Calculated properties

compound, symmetry, case, method, isomeric shift of Eu referred to EuF₃ [mm/s]
BaEu₂Si₃O₁₀, No. 11, Mössbauer hyperfine parameters of 151Eu, r2SCAN, 2.1
K₃Ce₂EuO₆, No. 12, Mössbauer hyperfine parameters of 151Eu, r2SCAN, -6.4